Simulation summary

compound; symmetry; theory; result
InZr₄C₂As; P6̄m2, #187; r2SCAN meta-GGA; "ε_2^inter(3 eV) 12; ε_2^inter(5 eV) 9.1"
BaSr₂Sn₆ intermetallic; P6/mmm, #191; r2SCAN meta-GGA; "ε_2^inter(3 eV) 11; ε_2^inter(5 eV) 6.3"
Hf₄MnIr₃ intermetallic; I4/mmm, #139; r2SCAN meta-GGA; "ε_2^inter(0.5 eV) 72; ε_2^inter(0.75 eV) 49; ε_2^inter(1 eV) 29; ε_2^inter(1.25 eV) 21; ε_2^inter(1.5 eV) 16; ε_2^inter(2 eV) 22"
nickel indium silicide Ni₂InSi; P6₃/mmc, #194; r2SCAN meta-GGA; "ε_2^inter(0.5 eV) 20; ε_2^inter(0.75 eV) 16; ε_2^inter(1 eV) 17; ε_2^inter(1.25 eV) 22; ε_2^inter(1.5 eV) 21; ε_2^inter(2 eV) 20"